Simulation summary

Q: What does PBEsol+DMFT give for TiAuAlGa [Pmmm]?
A: The γ is 5.692 mJ/(mol K²).

Task: estimate the PBEsol+DMFT result for NbWCo$_{4}$ [F$\bar{4}$3m].
Answer: γ 37.422 mJ/(mol K²)

Q: What does PBEsol+DMFT give for Zr$_{8}$Co$_{6}$PdPt [P2/m]?
A: The γ is 65.22 mJ/(mol K²).

Q: What does PBEsol+DMFT give for Ti$_{6}$Ga$_{2}$C [Fm$\bar{3}$m]?
A: The γ is 71.064 mJ/(mol K²).